Compound; Space group; Method; Result
Fe3S8; R-3; r²SCAN; "resistivity times mean free path along worst axis 162 ×10⁻¹⁶ Ω m²; spin polarisation of current -100 %"
Sc3Ga2; I4/mcm; r²SCAN; "resistivity times mean free path along worst axis 132 ×10⁻¹⁶ Ω m²; spin polarisation of current -8 %"
Sc2RuAg3; P4/mmm; r²SCAN; resistivity times mean free path along worst axis 21.0 ×10⁻¹⁶ Ω m²
Sr4LaTi5O15; C2/m; r2SCAN+U; "resistivity times mean free path along worst axis 52.6 ×10⁻¹⁶ Ω m²; spin polarisation of current 89 %"
CrNi2Rh3; Cmmm; r²SCAN; "resistivity times mean free path along worst axis 9.28 ×10⁻¹⁶ Ω m²; spin polarisation of current -6 %"
PdPtAuIn; Pmmm; r²SCAN; resistivity times mean free path along worst axis 35.5 ×10⁻¹⁶ Ω m²
Sc2Pt3Al5; Cmc2_1; r²SCAN; resistivity times mean free path along worst axis 74.2 ×10⁻¹⁶ Ω m²
ordered Mg3Ga0.5Al0.5; Amm2; r²SCAN; resistivity times mean free path along worst axis 11.5 ×10⁻¹⁶ Ω m²
Sr3MgIn; Cmcm; r²SCAN; resistivity times mean free path along worst axis 37.5 ×10⁻¹⁶ Ω m²
PdI2Br; Pmmn; r2SCAN+rVV10; resistivity times mean free path along worst axis 68.6 ×10⁻¹⁶ Ω m²
Mn4Co11Ge5; R-3m; r²SCAN; "resistivity times mean free path along worst axis 17.8 ×10⁻¹⁶ Ω m²; spin polarisation of current 95 %"
Ag9ZnAl2; P4/mmm; r²SCAN; resistivity times mean free path along worst axis 11.7 ×10⁻¹⁶ Ω m²
Ba6S5F; C2/m; r2SCAN+rVV10; resistivity times mean free path along worst axis 52.4 ×10⁻¹⁶ Ω m²
FeNi6Pd2; C2/m; r²SCAN; "resistivity times mean free path along worst axis 10.4 ×10⁻¹⁶ Ω m²; spin polarisation of current 54 %"
Li3Tl2; R-3m; r²SCAN; resistivity times mean free path along worst axis 23.6 ×10⁻¹⁶ Ω m²
Fe6NiIr; Cmmm; r²SCAN; "resistivity times mean free path along worst axis 17.0 ×10⁻¹⁶ Ω m²; spin polarisation of current 84 %"